r²SCAN with spin–orbit coupling run on Pd2CaF6 in C2/c (remark: The undoped crystal's own electrons and holes change the coefficient by 10 μV/K or more up to 10¹⁹ per cm³ at 900 K, and the second set's often at heavier doping and lower temperature too. Those values hang on the gap, and on giving electrons and holes the same relaxation time. r2SCAN usually makes a gap too narrow. HSE06 gives these bands a gap of 2.71 eV) finished: intrinsic carrier conc. (T = 600 K) = 6.7e+16 cm⁻³, intrinsic carrier conc. (T = 900 K) = 2.5e+18 cm⁻³